Calculated properties

Calculations on RbK2InCl6 [R3] with r2SCAN+rVV10 shifted to the HSE06 gap yield a refractive index n (λ → ∞) of 1.61, a high-frequency relative permittivity of 2.58, an index of refraction at 589 nm of 1.63, a long-wavelength Δn of 0.006, a birefringence (λ = 589 nm) of 0.006 and a V-number of 42.
With r2SCAN+U, we obtain for CuU₃O₁₀ [P1̄, No. 2] a ⟨μ_spin(Cu)⟩ including induced moments of 1 μ_B.
With DFT (r2SCAN), we obtain for Er₂Mo₃Si₄ [P2₁/c, No. 14] a reflectance at a wavelength of 450 nm of 47 %, a reflectance at a wavelength of 550 nm of 48 %, a reflectance at a wavelength of 633 nm of 49 % and a reflectance at a wavelength of 650 nm of 49 %.
With r2SCAN+rVV10, averaged at 300 K, we obtain for MgCdZn₂S₄ [I4̄2m, No. 121] an average hole effective mass of 0.98 m0.
With DFT (r2SCAN), we obtain for Ca2Pd2Ge3 [Cmcm] a real permittivity ε′ at 633 nm of 2.5 and an imaginary part of the dielectric constant at a wavelength of 633 nm of 15.
Calculations on BiInTe [Pnma, No. 62] (calculated at 300 K) with r2SCAN+rVV10 yield an upper cut-off frequency enclosing 50% of the integrated spectral thermal conductivity κ(ω) for 100 nm grains of 31 cm⁻¹ and an upper cut-off frequency enclosing 90% of the integrated spectral thermal conductivity κ(ω) for 100 nm grains of 55 cm⁻¹.
With DFT (r2SCAN), we obtain for hexagonal perovskite Ba₃MgIr₂O₉ a ρ of 7.77 g/cm3, a signed distance to the hull of all other phases (positive above) of 1 meV atom⁻¹, a cohesive energy of 5.31 eV/atom and a D(EF) of 0.30 per eV per atom.
Calculations on P3Te2O12 [R-3] with r2SCAN shifted to the HSE06 gap yield a refractive index n (λ → ∞) of 1.91, a high-frequency relative permittivity of 3.66, an index of refraction at 589 nm of 1.76 and a long-wavelength Δn of 0.023.
With hybrid DFT (HSE06), we obtain for C₁₄H₁₂N₆S₂ [P1̄, No. 2] a theoretical bandgap energy of 3.22 eV.
With r2SCAN+U and HSE06, we obtain for MnB₂O₄ [P2₁/c, No. 14] a high-frequency relative permittivity of 3.22, a phonon contribution to the static permittivity of 8.11, an index of refraction (n) of 1.79, a double refraction of 0.024, a R (below Eg) of 0.081 and an electronic polarizability αe of 5.92 Å³ per formula unit.
With DFT (r2SCAN), we obtain for CsMoSbO6 [Ima2] a mean Bader effective charge QB of Cs of 0.92 e, a mean Bader effective charge QB of Mo of 2.88 e, a mean Bader effective charge QB of Sb of 3.15 e and a mean Bader effective charge QB of O of -1.16 e.
With HSE06+BSE, we obtain for SrCdS₂O₈ [P3̄m1, No. 164] a binding energy Eb of the lowest-energy direct exciton of 1.076 eV and a 589 nm refractive index with excitonic contributions included of 1.688.
Calculations on HfTiRuRh [P4mm] with DFT (r2SCAN) yield a Rh 4d orbital occupancy per atom of 8.3 and a barycentre of the filled part of the Rh 4d band referenced to the Fermi energy of -3.57 eV.
Calculations on Au3AsSe4 [P-43m] with hybrid DFT (HSE06) yield an atomic volume of 25.5 A^3/atom.
Calculations on YHBr₂ [P6₃/mmc, No. 194] with PET-MAD-S 1.6+D3(BJ) (machine-learned potential) yield a K0 of 29 GPa.
Calculations on La₂Ga₇Al [P4̄m2, No. 115] with DFT (r2SCAN) yield a first-neighbor distance r(Ga–Ga) of 2.48 angstrom, a nearest-neighbour Ga–Al distance of 2.60 angstrom and a nearest-neighbour La–Ga distance of 3.38 angstrom.